Simulation summary

crystal & functional & hole mass (harmonic mean over directions) [m_e] & highest zone-centre vibration of the computed cell [cm⁻¹] & measured \\
\hline
cubic gallium(III) nitride & PBEsol & 0.353 & 668.7 & GaN (wurtzite, P63mc): hole mass 0.8 m_e \\